Computed values

1. PdCu3 on diamond(001): r²SCAN γ_int 4.37 J/m²
2. VNi2/4H-SiC (0001) interface: r²SCAN γ_int 1.43 J/m²
3. YSi on F-terminated diamond(110): r²SCAN γ_int -9.72 J/m²
4. Ni on AlGaN2(000-1): r²SCAN γ_int 2.32 J/m²
5. NbSi2/BP (001) interface: r²SCAN γ_int 1.92 J/m²
6. NbZn3/AlAs (001) interface: r²SCAN γ_int 1.16 J/m²
7. V/6H-SiC (0001) interface: r²SCAN γ_int 0.70 J/m²
8. Gd5Si3/Si (111) interface, with Mo segregated at the interface: r²SCAN γ_int 0.18 J/m²